Formula, Space group, Case, Method, Remark, Defect formation energy E^f for a mid-gap Fermi level [eV]
Rb2Zn2AsP, "P-6m2, #187", "substitutional Gd on the Zn site (Gd_Zn), Wyckoff position 1c at (1/3, 2/3, 0), chemical potential limit giving the lowest defect formation energy", r2SCAN+rVV10 with HSE06 band edges, further charges may be stable, 2.33
CdGaSbS, "R3m, #160", "substitutional Mg on the Ga site (Mg_Ga), growth conditions most conducive to defect formation", r2SCAN+rVV10 with HSE06 band edges, -, 1.57
Al2Te5, C2/m, "Sb on Te's site, site 2a at 0 0 0, in the growth that favours it most", r2SCAN+rVV10 with HSE06 band edges, -, 0.75
SrS3, P-421m, "As on S's site, site 2c at 0 0.5 0.19, in the growth that favours it most", r2SCAN with HSE06 band edges, further charges may be stable, 1.04
Ca2Bi2Se5, "P-3m1, #164", "substitutional La on the Ca site (La_Ca), growth conditions most conducive to defect formation", r2SCAN+rVV10 with HSE06 band edges, -, 0.24
Mg6CdZnO8, P4/mmm, "Dy on Cd's site, in the growth that favours it most", r2SCAN with HSE06 band edges, further charges may be stable, 0.76
Li3BN2, P21/c, "S on N's site, site 4e at 0.49 0.2 0.13, in the growth that favours it most", r2SCAN with HSE06 band edges, -, 2.90
Ag2Ga2Te3Se, "C2, #5", "substitutional Mg on the Ga site (Mg_Ga), growth conditions most conducive to defect formation", r2SCAN+rVV10 with HSE06 band edges, -, 0.62
AgInW2O8, P2/c, "Tm on Ag's site, in the growth that favours it most", r2SCAN with HSE06 band edges, further charges may be stable, 0.71
MgCd4S5, "I-4, #82", "S-site vacancy (V_S), 2c site (0, 0.5, 0.25), most favorable growth conditions for this defect", r2SCAN+rVV10 with HSE06 band edges, -, 1.35
K2LiAlH6, R-3m, "Mg on Li's site, in equilibrium with the phases into which the crystal would decompose", r2SCAN with HSE06 band edges, -, 0.21
GaAlP2, "P-4m2, #115", "P-site vacancy (V_P), growth conditions most conducive to defect formation", r2SCAN with HSE06 band edges, further charges may be stable, 2.84
BaTi2F10, "C2/c, #15", "Ba interstitial (Ba_i), growth conditions most conducive to defect formation", r2SCAN with HSE06 band edges, further charges may be stable, -0.22
Sb4Se3S3, Pmc21, "S vacancy, site 2b at 0.5 0.45 0.27, in the growth that favours it most", r2SCAN+rVV10 with HSE06 band edges, further charges may be stable, 0.58
Mg3HgS4, "P-43m, #215", "S-site vacancy (V_S), growth conditions most conducive to defect formation", r2SCAN with HSE06 band edges, further charges may be stable, 2.42
BeP2, "C2/c, #15", "substitutional C on the P site (C_P), 8f site at (0.17, 0.06, 0.92), most favorable growth conditions for the defect", r2SCAN with HSE06 band edges, -, 1.68
CdZnSe2, "Pmn21, #31", "H interstitial (H_i), growth conditions most conducive to defect formation", r2SCAN+rVV10 with HSE06 band edges, -, 1.78
C18H6F6N2O4, "P21/c, #14", "F-site vacancy (V_F), Wyckoff 4e, x = 0.33, y = 0.02, z = 0.72, equilibrated with the competing phases the compound would decompose into", r2SCAN+rVV10 with HSE06 band edges, further charges may be stable, 1.44
CdIn4As4S, "R3m, #160", "substitutional F on the S site (F_S), growth conditions most conducive to defect formation", r2SCAN+rVV10 with HSE06 band edges, -, 0.81
SrZnO2, "Pnma, #62", "O-site vacancy (V_O), 4c site (0.05, 0.25, 0.74), most favorable growth conditions for this defect", r2SCAN with HSE06 band edges, further charges may be stable, 0.95
mullite-type Bi2Al4O9, -, "substitutional Si on the Al site (Si_Al), lattice site 4h, frac. coords 0.15 0.66 0.5, in the growth limit where the defect forms most readily", r2SCAN with HSE06 band edges, further charges may be stable, -0.22
Ca3Al2As4, "C2/c, #15", "substitutional Li on the Ca site (Li_Ca), 8f site at (0.12, 0.37, 0.98), most favorable growth conditions for the defect", r2SCAN with HSE06 band edges, -, -0.17
K3Ge(OH)S3·H2O, "P-1, #2", "substitutional F on the S site (F_S), chemical potentials from equilibrium with the compound's decomposition products, position 2i, (x, y, z) = (0.16, 0.89, 0.74)", r2SCAN with HSE06 band edges, -, 1.17
CuAl3As2Se2, P-4m2, "As on Se's site, in the growth that favours it most", r2SCAN with HSE06 band edges, -, 0.51